DFT results

When a (001)-oriented orthorhombic Ti5C4O surface [Immm] (slab thickness = 7.6 Å) is calculated with PBEsol+DMFT, the electronic heat capacity coefficient γ is 6.42 mJ/(mol K²).
We ran PBEsol+DMFT on a (100)-oriented tetragonal NbTa2Ge2 surface [P4/mbm] (slab thickness = 6.8 Å) and found that its electronic heat capacity coefficient γ is 15.145 mJ/(mol K²).
We ran PBEsol+DMFT on a slab cut parallel to the (100) plane of V4N3 (with a thickness of about 8 Å) and found that its electronic heat capacity coefficient γ is 15.330 mJ/(mol K²).
When tetragonal Al2W2Ti [P4/mbm] is calculated with PBEsol+DMFT, the electronic heat capacity coefficient γ is 4.670 mJ/(mol K²).
We ran PBEsol+DMFT on a sheet of TiTe2 [R-3m] (2 layers) and found that its electronic heat capacity coefficient γ is 4.233 mJ/(mol K²).
When tetragonal Ag2NiFe [P4mm] (keeping the FeNiCu2 lattice) is calculated with PBEsol+DMFT, the electronic heat capacity coefficient γ is 42.88 mJ/(mol K²).
We ran PBEsol+DMFT on TiNiSi4 [R-3m] (+0.75% uniaxial strain along [11-20]) and found that its electronic heat capacity coefficient γ is 5.586 mJ/(mol K²).
We ran PBEsol+DMFT on MnP-type ruthenium monophosphide (RuP) (at a pressure of 12 GPa) and found that its electronic heat capacity coefficient γ is 3.424 mJ/(mol K²).